Task: estimate the r2SCAN on a learned potential's paths result for Mg vacancy migration in dimagnesium tricarbide (C2/m, no. 12) (ion charge: 2, path: the easiest that leads in all three directions).
Answer: migration barrier in all three directions 1.05 eV

Q: What does r2SCAN+rVV10 on a learned potential's paths give for Ba vacancy migration in As1 Ba1 Pd1 (P-6m2, no. 187) (path: the easiest that leads in all three directions)?
A: The migration barrier in all three directions is 3.44 eV.

Task: estimate the r2SCAN on a learned potential's paths result for Ba vacancy migration in hexagonal perovskite Ba5Nb4O15 (ion charge: 2, path: the easiest that leads in all three directions).
Answer: migration barrier in all three directions 4.55 eV

Q: What does r2SCAN on a learned potential's paths give for Al vacancy migration in Al13 Os4 (C2/m, no. 12) (path: the easiest that leads in all three directions)?
A: The migration barrier in all three directions is 0.76 eV.